First-principles data

delta-UO3 by r2SCAN+SOC (remark: The undoped crystal's own electrons and holes change the coefficient by 10 μV/K or more up to 10¹⁸ per cm³ at 900 K, and the second set's often at heavier doping and lower temperature too. Those values hang on the gap, and on giving electrons and holes the same relaxation time. r2SCAN usually makes a gap too narrow. HSE06 gives these bands a gap of 2.39 eV) → intrinsic electrical conductivity divided by the relaxation time at 600 K 0.00063 ×10¹⁸ per Ω m s, intrinsic electrical conductivity divided by the relaxation time at 900 K 0.032 ×10¹⁸ per Ω m s
Li6Nb2O7 (space group P-1, #2) by r2SCAN+SOC (remark: The undoped crystal's own electrons and holes change the coefficient by 10 μV/K or more up to 10¹⁹ per cm³ at 600 K and up to 10²⁰ at 900 K, and the second set's often at heavier doping and lower temperature too. Those values hang on the gap, and on giving electrons and holes the same relaxation time. r2SCAN usually makes a gap too narrow. HSE06 gives these bands a gap of 1.28 eV) → undoped electrical conductivity normalised by relaxation time τ (third principal axis, 300 K) 0.00043 ×10¹⁸ per Ω m s, undoped electrical conductivity normalised by relaxation time τ (third principal axis, 600 K) 0.068 ×10¹⁸ per Ω m s, undoped electrical conductivity normalised by relaxation time τ (third principal axis, 900 K) 0.40 ×10¹⁸ per Ω m s